Task: estimate the HSE06+SOC result for hole-type charge carriers in ordered CdGeAs1.5P0.5 (C2, #5).
Answer: highest power factor over relaxation time (with a coefficient of at least 100 microvolt per K, 300 K) 4.9 ×10¹⁰ W/(m K² s) and highest power factor over relaxation time (with a coefficient of at least 100 microvolt per K, 600 K) 25 ×10¹⁰ W/(m K² s)

Task: estimate the r2SCAN result for YAgW2O8 (C2/m, #12).
Answer: mean Bader charge (Ag) 0.75 e, mean Bader charge (Y) 2.35 e, mean Bader charge (W) 3.07 e and mean Bader charge (O) -1.16 e

Q: What does PBEsol give for Zr3NiIn2 (P-3m1, #164)?
A: The lowest optical phonon at the zone centre (negative if imaginary) is -127.9 cm⁻¹.

Task: estimate the MACE-MPA-0 (machine-learned potential) result for ordered Rb0.5K0.5PbSb (P4mm, #99).
Answer: formation energy -0.28 eV per atom

Q: What does HSE06+SOC give for Na2ZnGe (Cmcm, #63)?
A: The undoped Seebeck coefficient (a, 300 K) is 67 μV/K, the undoped Seebeck coefficient (a, 600 K) is 84 μV/K, the undoped Seebeck coefficient (a, 900 K) is 91 μV/K, the undoped Seebeck coefficient (b, 300 K) is -62 μV/K, the undoped Seebeck coefficient (b, 600 K) is -55 μV/K and the undoped Seebeck coefficient (b, 900 K) is -31 μV/K.

Q: What does r2SCAN give for K2CoO3 (Cmcm, #63)?
A: The bulk modulus is 42 GPa.

Task: estimate the r2SCAN+rVV10 result for C25H24AgN8O3P (P1, #1).
Answer: nearest neighbours (C–H) 1.08 Å, nearest neighbours (C–N) 1.16 Å, nearest neighbours (O–N) 1.25 Å, nearest neighbours (C–C) 1.39 Å, nearest neighbours (C–P) 1.82 Å and nearest neighbours (Ag–N) 2.28 Å

Task: estimate the r2SCAN result for a (0001) slab of MnNi4Ga3 (R-3m, #166) (terminated by a half-occupied layer of Ga over Ni).
Answer: surface energy 1.75 J/m²